Simulation summary

At the r2SCAN+rVV10 level, C₈H₁₂O₆P₂ in P2₁/c shows an electrons per atom (filled shells, O 2p) of 5.0 and a band centre from the valence band top (filled shells, O 2p) of -4.01 eV.
At the r2SCAN+rVV10 level, Ti₂Te₃ in P-1 shows an electrons per atom (filled shells, Ti 3d) of 2.9, a band centre from the Fermi level (filled shells, Ti 3d) of -2.04 eV, an electrons per atom (filled shells, Te 5s) of 1.8, a band centre from the Fermi level (filled shells, Te 5s) of -11.56 eV, an electrons per atom (filled shells, Te 5p) of 4.5 and a band centre from the Fermi level (filled shells, Te 5p) of -3.22 eV.
According to DFT (r2SCAN), Sc₃Pt₄Zn in P4/mmm has an electrons per atom (filled shells, Sc 3d) of 1.8, a band centre from the Fermi level (filled shells, Sc 3d) of -3.15 eV, an electrons per atom (filled shells, Pt 5d) of 9.1, a band centre from the Fermi level (filled shells, Pt 5d) of -3.84 eV, an electrons per atom (filled shells, Zn 3d) of 10 and a band centre from the Fermi level (filled shells, Zn 3d) of -7.75 eV.
At the DFT (r2SCAN) level, NbCrGe in P-62m shows an electrons per atom (filled shells, Nb 4d) of 4.3, a band centre from the Fermi level (filled shells, Nb 4d) of -2.44 eV, an electrons per atom (filled shells, Cr 3d) of 5.0, a band centre from the Fermi level (filled shells, Cr 3d) of -2.13 eV, an electrons per atom (filled shells, Ge 4s) of 1.3 and a band centre from the Fermi level (filled shells, Ge 4s) of -9.77 eV.
According to DFT (r2SCAN), CuMnIrS4 in Imma has an electrons per atom (filled shells, Cu 3d) of 9.6, a band centre from the Fermi level (filled shells, Cu 3d) of -2.43 eV, an electrons per atom (filled shells, Mn 3d) of 5.3, a band centre from the Fermi level (filled shells, Mn 3d) of -3.76 eV, an electrons per atom (filled shells, Ir 5d) of 7.5 and a band centre from the Fermi level (filled shells, Ir 5d) of -3.07 eV.
According to DFT (r2SCAN), silver(I) tellurite in P2₁/c has an electrons per atom (filled shells, O 2p) of 5.0 and a band centre from the valence band top (filled shells, O 2p) of -3.43 eV.
At the DFT (r2SCAN) level, ScPtSi₂ in Pnma shows an electrons per atom (filled shells, Sc 3d) of 1.9, a band centre from the Fermi level (filled shells, Sc 3d) of -2.17 eV, an electrons per atom (filled shells, Pt 5d) of 8.9, a band centre from the Fermi level (filled shells, Pt 5d) of -4.61 eV, an electrons per atom (filled shells, Si 3p) of 2.9 and a band centre from the Fermi level (filled shells, Si 3p) of -3.52 eV.
At the DFT (r2SCAN) level, YAg₂BiS₄ in P2/m shows an electrons per atom (filled shells, S 3p) of 4.8 and a band centre from the valence band top (filled shells, S 3p) of -3.10 eV.
At the DFT (r2SCAN) level, Y3NiPt2 in P21/m shows an electrons per atom (filled shells, Y 4d) of 2.0, a band centre from the Fermi level (filled shells, Y 4d) of -2.48 eV, an electrons per atom (filled shells, Ni 3d) of 8.9, a band centre from the Fermi level (filled shells, Ni 3d) of -1.50 eV, an electrons per atom (filled shells, Pt 5d) of 9.0 and a band centre from the Fermi level (filled shells, Pt 5d) of -3.62 eV.
According to r2SCAN+rVV10, EuLu₂Te₄ in P2/m has an electrons per atom (filled shells, Eu 5d) of 1.5, an electrons per atom (filled shells, Eu 4f) of 6.9, a band centre from the Fermi level (filled shells, Eu 4f) of -0.18 eV, an electrons per atom (filled shells, Lu 5d) of 1.9, an electrons per atom (filled shells, Lu 4f) of 14 and a band centre from the Fermi level (filled shells, Lu 4f) of -5.90 eV.
According to DFT (r2SCAN), Pd₃Pt₂Ag₃ in Immm has an electrons per atom (filled shells, Pd 4d) of 9.4, a band centre from the Fermi level (filled shells, Pd 4d) of -2.12 eV, an electrons per atom (filled shells, Pt 5d) of 9.1, a band centre from the Fermi level (filled shells, Pt 5d) of -2.57 eV, an electrons per atom (filled shells, Ag 4d) of 9.8 and a band centre from the Fermi level (filled shells, Ag 4d) of -4.23 eV.
At the r2SCAN+U level, Ni₂Co(PO₄)₂ in P2₁ shows an electrons per atom (filled shells, Ni 3d) of 8.2, a band centre from the valence band top (filled shells, Ni 3d) of -2.84 eV, an electrons per atom (filled shells, Co 3d) of 7.2, a band centre from the valence band top (filled shells, Co 3d) of -2.38 eV, an electrons per atom (filled shells, P 3p) of 1.0 and a band centre from the valence band top (filled shells, P 3p) of -6.00 eV.
At the r2SCAN+rVV10 level, RbSnSb in R3m shows an electrons per atom (filled shells, Rb 4p) of 6.0, a band centre from the valence band top (filled shells, Rb 4p) of -12.42 eV, an electrons per atom (filled shells, Sn 5s) of 1.6, a band centre from the valence band top (filled shells, Sn 5s) of -6.87 eV, an electrons per atom (filled shells, Sn 5p) of 2.6 and a band centre from the valence band top (filled shells, Sn 5p) of -2.43 eV.
At the DFT (r2SCAN) level, NaAlGe2O6 in C2/c shows an electrons per atom (filled shells, Al 3p) of 0.7, a band centre from the valence band top (filled shells, Al 3p) of -2.91 eV, an electrons per atom (filled shells, Ge 4s) of 0.5, a band centre from the valence band top (filled shells, Ge 4s) of -7.14 eV, an electrons per atom (filled shells, Ge 4p) of 1.0 and a band centre from the valence band top (filled shells, Ge 4p) of -3.80 eV.
According to DFT (r2SCAN), Mg₁₄InBi in P-6m2 has an electrons per atom (filled shells, Bi 6p) of 4.6 and a band centre from the Fermi level (filled shells, Bi 6p) of -3.42 eV.
According to DFT (r2SCAN), Sr₂Au₄Al₃Ge in P-4m2 has an electrons per atom (filled shells, Au 5d) of 9.6, a band centre from the Fermi level (filled shells, Au 5d) of -5.39 eV, an electrons per atom (filled shells, Al 3p) of 2.5, a band centre from the Fermi level (filled shells, Al 3p) of -3.08 eV, an electrons per atom (filled shells, Ge 4s) of 1.6 and a band centre from the Fermi level (filled shells, Ge 4s) of -8.61 eV.
At the r2SCAN+rVV10 level, β-hafnium nitride bromide shows an electrons per atom (filled shells, Hf 5d) of 2.0, a band centre from the valence band top (filled shells, Hf 5d) of -3.42 eV, an electrons per atom (filled shells, N 2p) of 4.2, a band centre from the valence band top (filled shells, N 2p) of -2.85 eV, an electrons per atom (filled shells, Br 4p) of 5.3 and a band centre from the valence band top (filled shells, Br 4p) of -2.66 eV.
At the DFT (r2SCAN) level, ScRh2Ge in P4/mmm shows an electrons per atom (filled shells, Ge 4p) of 2.8 and a band centre from the Fermi level (filled shells, Ge 4p) of -4.44 eV.
According to r2SCAN+U, KNiAsO₄ in R-3 has an electrons per atom (filled shells, K 3p) of 6.0, a band centre from the valence band top (filled shells, K 3p) of -11.65 eV, an electrons per atom (filled shells, Ni 3d) of 8.2, a band centre from the valence band top (filled shells, Ni 3d) of -2.20 eV, an electrons per atom (filled shells, As 4s) of 0.5 and a band centre from the valence band top (filled shells, As 4s) of -8.65 eV.
At the DFT (r2SCAN) level, Sr3Mg2In3 in Immm shows an electrons per atom (filled shells, In 5s) of 1.6, a band centre from the Fermi level (filled shells, In 5s) of -5.20 eV, an electrons per atom (filled shells, In 5p) of 3.1 and a band centre from the Fermi level (filled shells, In 5p) of -1.43 eV.
At the DFT (r2SCAN) level, SmIrGe2 in Immm shows an electrons per atom (filled shells, Sm 5d) of 2.2, a band centre from the Fermi level (filled shells, Sm 5d) of -2.78 eV, an electrons per atom (filled shells, Ir 5d) of 8.1, a band centre from the Fermi level (filled shells, Ir 5d) of -3.02 eV, an electrons per atom (filled shells, Ge 4s) of 1.4 and a band centre from the Fermi level (filled shells, Ge 4s) of -8.91 eV.
At the r2SCAN+rVV10 level, Ca₃BiP in Pnma shows an electrons per atom (filled shells, Bi 6s) of 1.8, a band centre from the valence band top (filled shells, Bi 6s) of -9.73 eV, an electrons per atom (filled shells, Bi 6p) of 4.9, a band centre from the valence band top (filled shells, Bi 6p) of -1.08 eV, an electrons per atom (filled shells, P 3p) of 5.0 and a band centre from the valence band top (filled shells, P 3p) of -1.54 eV.
According to r2SCAN+U, Fe4O5F3 in P1 has an electrons per atom (filled shells, Fe 3d) of 5.6, a band centre from the valence band top (filled shells, Fe 3d) of -5.78 eV, an electrons per atom (filled shells, O 2p) of 5.1, a band centre from the valence band top (filled shells, O 2p) of -2.70 eV, an electrons per atom (filled shells, F 2p) of 5.7 and a band centre from the valence band top (filled shells, F 2p) of -4.67 eV.
According to r2SCAN+rVV10, CsScUS₅ in Cmcm has an electrons per atom (filled shells, S 3p) of 4.5 and a band centre from the valence band top (filled shells, S 3p) of -3.11 eV.